DFT results

compound & space group & case & method & remark & result \\
\hline
tetragonal Ca$_{2}$In$_{9}$Ga & P4/mmm, #123 & (001)-oriented surface, terminated by 2 In, with InGa beneath & r2SCAN & - & WF 4.0 eV \\
Rb3NpPu3S8 & R-3m & - & r2SCAN+rVV10 & - & energy above the ground-state hull 0.0 meV/atom; cohesive energy of the solid 4.81 eV/atom; mass per unit volume 5.48 g cm⁻³; SOC-corrected formation energy -1.911 eV/atom \\
monoclinic CaCrF$_{5}$ & C2/c, #15 & - & r2SCAN+U & - & stiffness coefficient c$_{44}$ 38.6 GPa; stiffness coefficient c$_{55}$ 64.1 GPa; stiffness coefficient c$_{66}$ 18.9 GPa; stiffness coefficient c$_{15}$ 61.6 GPa; stiffness coefficient c$_{25}$ -19.3 GPa; stiffness coefficient c$_{35}$ -27.3 GPa \\
trigonal BaLaCu$_{2}$Sb$_{2}$ & P$\bar{3}$m1, #164 & - & r2SCAN+rVV10 & - & Im ε$_{inter}$ at ħω = 0.5 eV 13; Im ε$_{inter}$ at ħω = 0.75 eV 5.5; Im ε$_{inter}$ at ħω = 1 eV 1.2; Im ε$_{inter}$ at ħω = 1.25 eV 2.4; Im ε$_{inter}$ at ħω = 1.5 eV 9.3; Im ε$_{inter}$ at ħω = 2 eV 21 \\
orthorhombic Ti$_{4}$Ga$_{3}$Al & Pmmm, #47 & - & r2SCAN & - & stiffness coefficient c$_{11}$ 201 GPa; stiffness coefficient c$_{12}$ 89.4 GPa; stiffness coefficient c$_{13}$ 88.1 GPa; stiffness coefficient c$_{22}$ 202 GPa; stiffness coefficient c$_{23}$ 89.5 GPa; stiffness coefficient c$_{33}$ 202 GPa \\
Ca6RuN5 & Cmcm & - & HSE06 & - & calculated smallest direct band-gap energy E$_{g}$,dir 1.50 eV \\
tetragonal Ag$_{2}$ZnPbS$_{4}$ & I$\bar{4}$, #82 & - & LDA & doubtful: differences from other cells or methods may come from unequal k-meshes, smearings or other settings; without LO-TO splitting & highest-frequency Γ mode without LO–TO splitting 311 1/cm \\
monoclinic InAl$_{7}$N$_{8}$ & Cm, #8 & Ni substitutional on In, μ$_{i}$ fixed by the host's decomposition phases & r2SCAN with HSE06 band edges & - & defect formation energy E^f for a mid-gap Fermi level 1.78 eV \\
cubic FeCoGaSi & F$\bar{4}$3m, #216 & - & r2SCAN & - & Im ε$_{inter}$ at ħω = 3 eV 9.8; Im ε$_{inter}$ at ħω = 5 eV 7.5 \\
tetragonal La$_{2}$NiAl$_{4}$Ge$_{2}$ & I4/mmm, #139 & - & MACE-MPA-0 (machine-learned potential) & - & formation energy per atom -0.6 eV/atom \\
orthorhombic Cu$_{2}$Si$_{2}$S$_{3}$O$_{3}$ & Pmm2, #25 & - & LDA & doubtful: it includes the strain energy of another functional's geometry & formation energy per atom -1.1 eV/atom \\
Mg0.111Zn0.889Se & F-43m & random alloy & HSE06 & - & calculated electronic band gap E$_{g}$ with SOC included 2.46 eV; calculated band gap bowing parameter 0.30 eV \\
Bi5Sb7 & Cm & neutral Sb-on-Bi antisite (site 1 of 3), 36-atom cell, Bi-rich & optB86b-vdW & doubtful: it includes the strain energy of another functional's geometry & energy of formation 0.0 eV \\
Ta4ZnC3 & P63/mmc & - & r2SCAN & - & R at λ = 450 nm 59 %; R at λ = 550 nm 55 %; R at λ = 633 nm 52 %; R at λ = 650 nm 53 % \\
monoclinic BiS$_{2}$ (bismuth disulfide) & C2/m, #12 & - & vdW-DF-cx & - & sliding barrier ΔE$_{slide}$ 6.73 meV/Å² \\
hexagonal Zr$_{3}$Co$_{2}$NiAl$_{3}$ & P$\bar{6}$2m, #189 & - & r2SCAN & - & antiferromagnetic ordering temperature 302 K; T$_{ord}$ (mean field) 430 K; energy span of the magnon dispersion 519 meV; max. magnon speed 140 km s⁻¹ \\
tetragonal LaRu$_{2}$As$_{2}$ & I4/mmm, #139 & - & r2SCAN with the coupling to phonons & - & electronic heat capacity coefficient γ$_{el}$ (r2SCAN functional) 13.30 mJ/(mol K²) \\
K2CaMgF6 & P4/mmm & - & r2SCAN & - & V$_{zz}$(K) -0.95 ×10²¹ V/m²; electric field gradient asymmetry η at the potassium nucleus 0.78; size of the K NMR quadrupolar coupling C$_{Q}$ 1.38 MHz; frequency of the uppermost K NQR line 0.759 MHz; V$_{zz}$(Ca) -2.06 ×10²¹ V/m²; electric field gradient asymmetry η at the calcium nucleus 0.00 \\
tetragonal LaUZn$_{2}$Sb$_{2}$O$_{2}$ & P4mm, #99 & - & r2SCAN & - & average La Bader charge 1.97 e; average U Bader charge 2.05 e; average Zn Bader charge 0.34 e; average Sb Bader charge -0.98 e; average O Bader charge -1.36 e \\
hexagonal DyMn$_{6}$Ge$_{6}$ & P6/mmm, #191 & (0001)-oriented surface, slab: large & RPBE & - & RPBE ΔE$_{ads}$(*N) -0.72 eV \\
orthorhombic Ag$_{3}$Au$_{5}$Al$_{6}$ & Amm2, #38 & under 5 GPa pressure & r2SCAN & - & unit-cell edge length a 4.796 Å; unit-cell parameter b 4.797 Å; cell length c 19.23 Å; mass per unit volume 11.04 g cm⁻³; avg. NN distance r$_{NN}$ 2.639 Å; shortest bond length from Al to its first coordination sphere 2.576 Å \\
Cs3LiV2Cl9 & C2/m & - & HSE06 & - & highest V on-site moment magnitude within atom-centered spheres 2.38 μB \\
Cu4RuSc & F-43m, no. 216 & - & r2SCAN & - & plasma frequency 2.48 eV; Fermi-surface rms average of v$_{F}$ 2.23 ×10⁵ m/s; bulk resistivity × electron mean free path 18.1 ×10⁻¹⁶ Ω m² \\
TaIrTe4 & Cm & - & r2SCAN+rVV10 & - & stiffness coefficient c$_{44}$ 36.0 GPa; stiffness coefficient c$_{55}$ 9.4 GPa; stiffness coefficient c$_{66}$ 21.1 GPa; stiffness coefficient c$_{15}$ 1.8 GPa; stiffness coefficient c$_{25}$ -4.1 GPa; stiffness coefficient c$_{35}$ -21.9 GPa \\